Computed values

| compound | symmetry | system | theory | result |
|---|---|---|---|---|
| Ba2Sb3As | Pm | - | r2SCAN+rVV10 | density ρ 5.86 g/cm3; decomposition energy (negative if stable) 36 meV atom⁻¹; cohesive energy of the solid 3.53 eV atom⁻¹; density of states at the Fermi level 0.15 per eV per atom |
| Br1 Cl1 H2 O2 Pb1 Sr1 | P3m1, No. 156 | superlattice period 1 + 1 | r²SCAN | density ρ 4.737 g/cm3; avg. NN distance rNN 1.823 Å; lattice parameter a 4.187 Å; c-axis lattice parameter 10.26 Å; avg. distance from Sr to its 3 NNs 2.494 Å; avg. distance from Pb to its 3 NNs 2.511 Å |
| Al4 Co2 Ni3 Pt3 | Pm, No. 6 | superlattice period 1 + 1 | GGA-PBEsol | density ρ 10.85 g/cm3; avg. NN distance rNN 2.471 Å; lattice parameter a 5.326 Å; b lattice parameter 2.759 Å; c-axis lattice parameter 10.53 Å; conventional-cell β 102.5 ° |
| K5 Te12 Ti6 | Cm, No. 8 | - | r2SCAN+rVV10 | density ρ 4.78 g/cm3; decomposition energy (negative if stable) 17 meV atom⁻¹; cohesive energy of the solid 3.80 eV atom⁻¹; density of states at the Fermi level 0.19 per eV per atom |